Calculated properties

compound & theory & remark & E$_{v}$(film) - E$_{v}$(substrate) [eV] & E$_{c}$(film) - E$_{c}$(substrate) [eV] \\
\hline
copper indium sulfide (110) grown on AlInP$_{2}$(112) [zincblende (110)], coincidence cell 2 & r2SCAN+rVV10 & not checked against measurements & 0.48 & -0.97 \\